DFT results

formula  symmetry  method  remark  result
YAlGe  P6_3/mmc  r2SCAN meta-GGA  -  total magnetic moment 0.00 μB per formula unit
SbB3O6  R3  HSE06 hybrid DFT  -  magnetic moment 0.00 μB/formula unit
NaGdSiS4  P21  HSE06 hybrid DFT  -  total spin moment per formula unit 0.00 μB
LiBaV2Si4O12  C2/m  r²SCAN+U  -  total spin moment 0.00 μB per formula unit
Mn5B2Si  I4/mcm  r2SCAN meta-GGA  -  total spin moment 9.34 μB per formula unit
Pd8Ge  I4/mmm  r2SCAN meta-GGA  -  magnetic moment 0.00 μB/formula unit
PrAuSi  P6_3mc  HSEsol  another spin order may be lower  total magnetic moment 2.03 μB per formula unit
Ba5Ni2CrO10  I4/mmm  PBE+U  another spin order may be lower  total spin moment per formula unit 4.00 μB
Co3RhSi2  P-3m1  r2SCAN meta-GGA  -  magnetic moment 4.17 μB/formula unit
K2Na4Te5  Immm  r2SCAN meta-GGA  -  net moment 0.00 μB/formula unit
Zr6AlC4  Cmcm  r2SCAN meta-GGA  the magnetic order is undecided  total magnetic moment 0.30 μB per formula unit
CrRhSe4  C2/m  r²SCAN+rVV10  -  total spin moment per formula unit 0.00 μB